orthorhombic Ga2BN2P [Imm2, orthorhombic], uniaxial strain ∥ [001]: -1% by r²SCAN -> longest P–neighbour distance in the first coordination sphere 1.985 Å, mean lateral strain ε_lat 0.292 %